DFT results

K4Pr2S4Se3 (No. 3) (start: r²SCAN) was studied in G₀W₀@r2SCAN (remark: 4f levels left out), where its minimum direct G0W0 band gap (r2SCAN starting point) equals 2.40 eV and its minimum direct gap minus fundamental gap from G0W0 on top of r2SCAN equals 0.20 eV.

hafnon (hafnium silicate) (start: r²SCAN) was studied in G₀W₀@r2SCAN, where its minimum direct G0W0 band gap (r2SCAN starting point) equals 8.60 eV and its minimum direct gap minus fundamental gap from G0W0 on top of r2SCAN equals 0.37 eV.

Within G₀W₀@r2SCAN, calcium beryllium arsenide (Ca2BeAs2) (No. 72) (start: r²SCAN) is found to have a minimum direct G0W0 band gap (r2SCAN starting point) of 2.05 eV and a minimum direct gap minus fundamental gap from G0W0 on top of r2SCAN of 0.33 eV.